{"formula": "hexagonal Y₃MnGaS₇", "sg": "P6₃", "xc": "DFT-r2SCAN", "root-mean-square displacement of Y along one axis at 298 K [angstrom]": 0.092, "root-mean-square displacement of Mn along one axis at 298 K [angstrom]": 0.098, "root-mean-square displacement of Ga along one axis at 298 K [angstrom]": 0.088, "root-mean-square displacement of S along one axis at 298 K [angstrom]": 0.089}
{"formula": "cubic Er₃Al₅O₁₂", "sg": "Ia3̄d", "xc": "DFT-r2SCAN", "root-mean-square displacement of Er along one axis at 298 K [angstrom]": 0.058, "root-mean-square displacement of Al along one axis at 298 K [angstrom]": 0.057, "root-mean-square displacement of O along one axis at 298 K [angstrom]": 0.065}
{"formula": "orthorhombic Ba₂MnScTe₅", "sg": "Cmc2₁", "xc": "r2SCAN+rVV10", "root-mean-square displacement of Ba along one axis at 298 K [angstrom]": 0.126, "root-mean-square displacement of Mn along one axis at 298 K [angstrom]": 0.142, "root-mean-square displacement of Sc along one axis at 298 K [angstrom]": 0.119, "root-mean-square displacement of Te along one axis at 298 K [angstrom]": 0.129}
{"formula": "orthorhombic MgCdSe₂", "sg": "Pmc2₁", "xc": "r2SCAN+rVV10", "root-mean-square displacement of Mg along one axis at 298 K [angstrom]": 0.138, "root-mean-square displacement of Cd along one axis at 298 K [angstrom]": 0.148, "root-mean-square displacement of Se along one axis at 298 K [angstrom]": 0.130}
{"formula": "Na2Er2O(BO3)2", "sg": "P21/c", "xc": "DFT-r2SCAN", "root-mean-square displacement of Na along one axis at 298 K [angstrom]": 0.117, "root-mean-square displacement of Er along one axis at 298 K [angstrom]": 0.065, "root-mean-square displacement of B along one axis at 298 K [angstrom]": 0.075, "root-mean-square displacement of O along one axis at 298 K [angstrom]": 0.088}
{"formula": "rhombohedral MgMn₃O₇", "sg": "R3̄", "xc": "r2SCAN+U", "root-mean-square displacement of Mg along one axis at 298 K [angstrom]": 0.083, "root-mean-square displacement of Mn along one axis at 298 K [angstrom]": 0.067, "root-mean-square displacement of O along one axis at 298 K [angstrom]": 0.079}
{"formula": "BaMgTe2", "sg": "Pnma", "xc": "r2SCAN+rVV10", "root-mean-square displacement of Ba along one axis at 298 K [angstrom]": 0.120, "root-mean-square displacement of Mg along one axis at 298 K [angstrom]": 0.160, "root-mean-square displacement of Te along one axis at 298 K [angstrom]": 0.115}
{"formula": "cubic Cs₂GeF₆", "sg": "Fm3̄m", "xc": "DFT-r2SCAN", "root-mean-square displacement of Cs along one axis at 298 K [angstrom]": 0.161, "root-mean-square displacement of Ge along one axis at 298 K [angstrom]": 0.143, "root-mean-square displacement of F along one axis at 298 K [angstrom]": 0.176}
{"formula": "monoclinic Ca₅FeO₆", "sg": "C2/m", "xc": "r2SCAN+U", "root-mean-square displacement of Ca along one axis at 298 K [angstrom]": 0.070, "root-mean-square displacement of Fe along one axis at 298 K [angstrom]": 0.087, "root-mean-square displacement of O along one axis at 298 K [angstrom]": 0.079}
{"formula": "Na2ZnBr4", "sg": "Pnma", "xc": "r2SCAN+rVV10", "root-mean-square displacement of Na along one axis at 298 K [angstrom]": 0.187, "root-mean-square displacement of Zn along one axis at 298 K [angstrom]": 0.162, "root-mean-square displacement of Br along one axis at 298 K [angstrom]": 0.171}
{"formula": "Tl2Cu2NpS4", "sg": "C2/m", "xc": "DFT-r2SCAN", "root-mean-square displacement of Tl along one axis at 298 K [angstrom]": 0.170, "root-mean-square displacement of Cu along one axis at 298 K [angstrom]": 0.128, "root-mean-square displacement of Np along one axis at 298 K [angstrom]": 0.090, "root-mean-square displacement of S along one axis at 298 K [angstrom]": 0.107}
{"formula": "orthorhombic MgCdTe₂", "sg": "Pmc2₁", "xc": "r2SCAN+rVV10", "root-mean-square displacement of Mg along one axis at 298 K [angstrom]": 0.146, "root-mean-square displacement of Cd along one axis at 298 K [angstrom]": 0.155, "root-mean-square displacement of Te along one axis at 298 K [angstrom]": 0.134}
{"formula": "monoclinic Hg₂WO₄", "sg": "C2/c", "xc": "r2SCAN+rVV10", "root-mean-square displacement of Hg along one axis at 298 K [angstrom]": 0.123, "root-mean-square displacement of W along one axis at 298 K [angstrom]": 0.088, "root-mean-square displacement of O along one axis at 298 K [angstrom]": 0.113}
{"formula": "hexagonal LiBC", "sg": "P6₃/mmc", "xc": "DFT-r2SCAN", "root-mean-square displacement of Li along one axis at 298 K [angstrom]": 0.099, "root-mean-square displacement of B along one axis at 298 K [angstrom]": 0.059, "root-mean-square displacement of C along one axis at 298 K [angstrom]": 0.062}
{"formula": "Ba2Fe3O8", "sg": "P-1", "xc": "r2SCAN+U", "root-mean-square displacement of Ba along one axis at 298 K [angstrom]": 0.091, "root-mean-square displacement of Fe along one axis at 298 K [angstrom]": 0.079, "root-mean-square displacement of O along one axis at 298 K [angstrom]": 0.096}
{"formula": "tetragonal BaSrS₂", "sg": "P4/nmm", "xc": "r2SCAN+rVV10", "root-mean-square displacement of Ba along one axis at 298 K [angstrom]": 0.094, "root-mean-square displacement of Sr along one axis at 298 K [angstrom]": 0.101, "root-mean-square displacement of S along one axis at 298 K [angstrom]": 0.101}
{"formula": "tetragonal Mg₆ZnMnO₈", "sg": "P4/mmm", "xc": "r2SCAN+U", "root-mean-square displacement of Mg along one axis at 298 K [angstrom]": 0.067, "root-mean-square displacement of Zn along one axis at 298 K [angstrom]": 0.067, "root-mean-square displacement of Mn along one axis at 298 K [angstrom]": 0.063, "root-mean-square displacement of O along one axis at 298 K [angstrom]": 0.066}
{"formula": "tetragonal DyBi₂O₄Cl", "sg": "P4/mmm", "xc": "DFT-r2SCAN", "root-mean-square displacement of Dy along one axis at 298 K [angstrom]": 0.075, "root-mean-square displacement of Bi along one axis at 298 K [angstrom]": 0.075, "root-mean-square displacement of O along one axis at 298 K [angstrom]": 0.084, "root-mean-square displacement of Cl along one axis at 298 K [angstrom]": 0.131}
{"formula": "monoclinic Ca₄Al₂Si₂O₁₁", "sg": "C2", "xc": "DFT-r2SCAN", "root-mean-square displacement of Ca along one axis at 298 K [angstrom]": 0.083, "root-mean-square displacement of Al along one axis at 298 K [angstrom]": 0.061, "root-mean-square displacement of Si along one axis at 298 K [angstrom]": 0.059, "root-mean-square displacement of O along one axis at 298 K [angstrom]": 0.085}
{"formula": "GeS2", "sg": "I-42d", "xc": "DFT-r2SCAN", "root-mean-square displacement of Ge along one axis at 298 K [angstrom]": 0.105, "root-mean-square displacement of S along one axis at 298 K [angstrom]": 0.123}
{"formula": "BaUO4", "sg": "Pbcm", "xc": "DFT-r2SCAN", "root-mean-square displacement of Ba along one axis at 298 K [angstrom]": 0.093, "root-mean-square displacement of U along one axis at 298 K [angstrom]": 0.064, "root-mean-square displacement of O along one axis at 298 K [angstrom]": 0.105}
{"formula": "monoclinic Gd₂Si₂O₇", "sg": "P2₁/c", "xc": "DFT-r2SCAN", "root-mean-square displacement of Gd along one axis at 298 K [angstrom]": 0.074, "root-mean-square displacement of Si along one axis at 298 K [angstrom]": 0.067, "root-mean-square displacement of O along one axis at 298 K [angstrom]": 0.096}
{"formula": "tetragonal Ag₂MnSnS₄", "sg": "I4̄", "xc": "DFT-r2SCAN", "root-mean-square displacement of Ag along one axis at 298 K [angstrom]": 0.189, "root-mean-square displacement of Mn along one axis at 298 K [angstrom]": 0.134, "root-mean-square displacement of Sn along one axis at 298 K [angstrom]": 0.114, "root-mean-square displacement of S along one axis at 298 K [angstrom]": 0.132}
{"formula": "Sr2CoScPO3", "sg": "P4/nmm", "xc": "DFT-r2SCAN", "root-mean-square displacement of Sr along one axis at 298 K [angstrom]": 0.087, "root-mean-square displacement of Co along one axis at 298 K [angstrom]": 0.074, "root-mean-square displacement of Sc along one axis at 298 K [angstrom]": 0.068, "root-mean-square displacement of P along one axis at 298 K [angstrom]": 0.076, "root-mean-square displacement of O along one axis at 298 K [angstrom]": 0.113}